First-principles data

Pd$_{2}$PtCu (Cmmm) / r2SCAN / net magnetic moment: 0.00 μB/atom
Cu$_{3}$Al$_{2}$(SeO$_{3}$)$_{6}$ (P2$_{1}$/c) / r2SCAN+U / net magnetic moment: 0.00 μB/atom